r2SCAN+U+rVV10 predicts that MnGe<sub>5</sub>Cl<sub>12</sub> in C2/m has a Cl 3p-band center vs. VBM (occupied states) of -2.68 eV.
r2SCAN+rVV10 gives Cu<sub>2</sub>CdSiTe<sub>2</sub>Se<sub>2</sub> in Fmm2 a Te 5s-band center vs. VBM (occupied states) of -11.77 eV, a n(Te 5p) per atom summed over filled states of 4.6, a Te 5p-band center vs. VBM (occupied states) of -3.27 eV, a n(Se 4p) per atom summed over filled states of 4.8 and a Se 4p-band center vs. VBM (occupied states) of -3.88 eV.